DFT results

Compound, Space group, Method, Result
La4O5Se, No. 164, r2SCAN meta-GGA, conventional cell volume 184.8 Å³; number of atoms in the cell 10
SrAg2SiSe4, I222, r2SCAN+rVV10, conventional cell volume 393.3 Å³; number of atoms in the cell 16; volume per atom 24.58 Å³
RuMoNb3, No. 63, r2SCAN meta-GGA, conventional cell volume 331.6 Å³; number of atoms in the cell 20
1T-HfSe2, -, PBE+D3(BJ), conventional cell volume (3 atoms) 72.66 Å³
CsNa2, Fd-3m, r2SCAN meta-GGA, conventional cell volume 1421 Å³; number of formula units Z 8
AuPt2, No. 164, AM05, conventional cell volume 46.85 Å³; number of formula units Z 1; volume per atom 15.62 Å³
HfSi2, P6222, HSE06 hybrid DFT, conventional cell volume (Z = 3) 144.3 Å³
Rb3NdAc2S6, C2/m, r2SCAN+rVV10, conventional cell volume 751.7 Å³; number of formula units Z 2
GaIn3AsP3, No. 6, GGA-PBEsol, conventional cell volume 197.0 Å³; number of formula units Z 1; volume per atom 24.63 Å³
ThCr2Si2-type SrPd2Sb2, I4/mmm, GGA-PBEsol, conventional cell volume 231.7 Å³; number of formula units Z 2
Sc2Cd3SiO8, No. 8, DFT-LDA, conventional cell volume 343.2 Å³; number of atoms in the cell 28
In2SSe2, C2/m, r2SCAN+rVV10, conventional cell volume (20 atoms) 542.3 Å³
TiAs, No. 194, r2SCAN meta-GGA, conventional cell volume (8 atoms) 138.2 Å³
Bi2PbO6, No. 136, r2SCAN meta-GGA, conventional cell volume 268.6 Å³; number of formula units Z 2; volume per atom 14.92 Å³
CuNi2, No. 139, MEAM (force field), conventional cell volume (Z = 2) 67.20 Å³
MgSr3O4, No. 221, r2SCAN meta-GGA, conventional cell volume (8 atoms) 125.4 Å³; volume per atom 15.68 Å³